## 1T-RhTe2 (space group P-3m1), spin-orbit: if heavy
Eliashberg theory (on r2SCAN's linear response, with PBEsol's spin-orbit correction) results
r2SCAN-based isotropic Migdal–Eliashberg critical temperature corrected for spin-orbit interaction where applicable: 2.9 K
anisotropic Eliashberg Tc with the r2SCAN functional (incl. SOC correction, if any): 3.0 K
electron-phonon coupling strength from r²SCAN with any correction for spin-orbit interaction: 0.74
logarithmic average phonon frequency ω_log in r2SCAN, including any spin-orbit correction: 8.9 meV
Sommerfeld coefficient γ (r2SCAN, SOC-corrected where applicable): 7.04 mJ/(mol K²)
clean-limit λL (r2SCAN, SOC-corrected where applicable): 56 nm

## Na4SrGe2Se6 (space group C2)
r2SCAN+rVV10 results
principal EFG component Vzz at the Sr site: -1.69 ×10²¹ V/m²
Sr quadrupolar asymmetry parameter ηQ: 0.04
absolute value of eQV_zz/h at the strontium nucleus: 12.4 MHz
Sr NQR frequency ν_NQR (highest line): 2.07 MHz
principal EFG component Vzz at the Ge site: -5.37 ×10²¹ V/m²
Ge quadrupolar asymmetry parameter ηQ: 0.12

## Ni4IrCu3 (space group P2/c)
r2SCAN results
average Bader volume per Ni atom: 10.8 Å3
average Bader volume per Ir atom: 16.5 Å3
average Bader volume per Cu atom: 10.6 Å3

## InS (space group C2/m)
r2SCAN+rVV10 results
mh at 18° to [001]: 0.27 m0
hole eff. mass (b direction): 0.39 m0
hole effective mass at 18° from the normal to the bc plane: 0.91 m0

## Rb4BiPu3Se8 (space group R-3m)
r2SCAN+rVV10 results
principal EFG component Vzz at the Bi site: -9.03 ×10²¹ V/m²
Bi quadrupolar asymmetry parameter ηQ: 0.00
absolute value of eQV_zz/h at the bismuth nucleus: 92.1 MHz
Bi NQR frequency ν_NQR (highest line): 15.3 MHz

## PbSnS3 (space group C2/m)
AM05 results
calculated Eg (direct): 0.512 eV
observed: PbSnS3 (orthorhombic, Pnma): band gap 1.05 eV

## NdMg3 (space group Fm-3m)
r2SCAN results
rigidity modulus: 30.1 GPa
Young's modulus: 72.4 GPa
transverse contraction ratio: 0.20
D_calc: 3.56 g/cm3
bulk modulus B: 40.7 GPa
universal anisotropy: 1.0

## BiCu3SnS4 (space group P3)
r2SCAN+rVV10 results
D_calc: 5.68 g/cm3
E_hull (compound itself excluded from the hull): 43 meV atom⁻¹
crystal binding energy relative to isolated atoms: 3.76 eV per atom
density of states at the Fermi level: 0.47 per eV per atom

## ZnTe, N replacing Te paired with a Te-site vacancy
HSE06 results
remark: N_Te–v_Te can rearrange into a lower defect
metastable transition level ε(+/0) measured from the VBM: 1.82 eV
metastable transition level ε(+/0) measured down from the CBM: 0.42 eV

## La(0001) (P6_3/mmc) on Ta2O5(110) (C2/c)
r2SCAN+rVV10 results
shortest nearest-neighbor distance across the interface: 2.33 angstrom
potential step due to the interface dipole: -0.22 eV

## K2BaGeO4 (space group I-4)
r2SCAN results
volume per atom: 19.9 Å³ per atom

## C9H18AgClN6S3 (space group R3c)
r2SCAN+rVV10 results
E(VB) − E(VB−1): 0.19 eV

## BaNi3Al2 (space group P6/mmm)
r2SCAN results
absorptive part of the interband relative permittivity at 0.5 eV: 52
absorptive part of the interband relative permittivity at 0.75 eV: 52
absorptive part of the interband relative permittivity at 1 eV: 46
absorptive part of the interband relative permittivity at 1.25 eV: 25
absorptive part of the interband relative permittivity at 1.5 eV: 21
absorptive part of the interband relative permittivity at 2 eV: 8.5

## HgZn5S6 (space group C222)
Stillinger-Weber (force field) results
B0: 85 GPa

## C18H16FNO (space group P21)
r2SCAN+rVV10 results
absolute value of eQV_zz/h at the nitrogen nucleus: 6.75 MHz
N NQR frequency ν_NQR (highest line): 6.21 MHz
principal EFG component Vzz at the F site: 27.4 ×10²¹ V/m²
F quadrupolar asymmetry parameter ηQ: 0.16

## Y2Ni4RhSi3 (space group P-4m2)
r2SCAN results
number of electrons in occupied 3p states per Si atom: 3.1
mean energy of the filled silicon 3p states measured from the Fermi level: -3.69 eV

## A15 Ti3Pt
r2SCAN results
plasma frequency: 3.15 eV
Fermi velocity vF (rms): 2.90 ×10⁵ m/s
λ × ρ0: 15.3 ×10⁻¹⁶ Ω m²
transport spin polarisation: 14 %

## Gd2GaGe (space group Amm2)
r2SCAN results
average interband dielectric loss factor ε″ over the 800–2500 nm band: 11

## NaBaTi5OsO14 (space group R3m)
r2SCAN+U results
E(trial's own order) − E(lowest order found, collinear or not): 17.6 meV per magnetic atom
energy lowering due to spin noncollinearity with the structure frozen: 11.8 meV per magnetic atom
relative spin angle θ for the closest neighbors that are not collinear: 120 deg
E(lowest collinear) − E(noncollinear): 11.8 meV per magnetic atom
energy lowering from the most stable planar or collinear to a non-coplanar spin structure: 0.0 meV per magnetic atom
EFM − E_min (minimum over collinear and non-collinear orders): 151 meV per magnetic atom

## Mo2Te3Se (space group P3m1), at 600 K
r2SCAN+rVV10 results
κL: 9.4 W m⁻¹ K⁻¹
monoisotopic lattice thermal conductivity: 9.7 W m⁻¹ K⁻¹
κL at 100 nm grain size: 5.9 W m⁻¹ K⁻¹
thermal diffusivity α (lattice only): 5.6 mm²/s
CV: 1.68 MJ/(m³ K)
heat-capacity-weighted anharmonic phonon linewidth as a percentage of frequency: 0.86

## CsTaSiS5 (space group P-1)
r2SCAN+rVV10 results
mh at 13° to [001]: 0.67 m0
mh* (13° from a): 3.1 m0
hole effective mass at 2° from the normal to the ac plane: 7.2 m0

## a-TiO2–Al2O3 (83 mol% TiO2, 17 mol% Al2O3)
r2SCAN+rVV10 results
remark: a learned potential made the glass
material density: 3.71 g/cm3

## HfZrVS6 (space group P312), 2D sheet, 1 layer
HSE06+D3(BJ) results
magnetization M: 0.11 μ_B/atom

## FrLiCu2Cl4 (space group I222)
r2SCAN+rVV10 results
number of electrons in occupied 3d states per Cu atom: 9.8
occupied Cu 3d band center relative to the valence band maximum: -1.18 eV
number of electrons in occupied 3p states per Cl atom: 5.7
occupied Cl 3p band center relative to the valence band maximum: -3.68 eV